Simulation summary

With HSE06, we obtain for KLi4NBr2 (R-3m, no. 166) a cell volume (hexagonal axes) of 437.6 Å³, a number of atoms in the cell of 24 and a volume per atom of 18.23 Å³.
With r²SCAN+rVV10, we obtain for Fe2TaGa (Fm-3m) a volume of the conventional unit cell of 199.7 Å³ and a number of formula units Z of 4.
Calculations on Ca2Pt2Cd (Immm, no. 71) with r²SCAN yield a cell volume V of 222.7 Å³ and a number of atoms in the cell of 10.
With r²SCAN+rVV10, we obtain for Bi5Fe3O12 (P1) a cell volume of 599.6 Å³ and a number of formula units Z of 2.
With r²SCAN, we obtain for Mg3HgO4 (R-3m, no. 166) a unit cell volume (hexagonal axes) of 252.0 Å³ and a number of formula units Z of 3.
With LDA, we obtain for Mg2CdZnO4 (P4/mmm) a volume of the conventional unit cell (8 atoms) of 83.81 Å³.
Calculations on Ce2PaO4Se (P4/mmm) with r²SCAN+U yield a volume of the conventional unit cell (Z = 1) of 140.1 Å³.
Calculations on CrO2 (Pbcn) with r²SCAN yield a unit cell volume of 111.5 Å³ and a number of formula units Z of 4.
With r²SCAN, we obtain for SrZnGa2Al (I-4m2) a cell volume V of 204.1 Å³ and a number of atoms in the cell of 10.
With PBE, we obtain for SnSiGe2 (Pmm2, no. 25) a cell volume of 103.4 Å³, a number of atoms in the cell of 4 and a volume per atom of 25.85 Å³.
With PET-OMat-S (machine-learned potential), we obtain for La2FeAlO6 (P4/mmm, no. 123) a unit cell volume of 113.3 Å³, a number of atoms in the cell of 10 and a volume per atom of 11.33 Å³.
Calculations on Al5InGa2Sb4As4 (P1) with HISS+SOC yield a unit cell volume (16 atoms) of 430.0 Å³.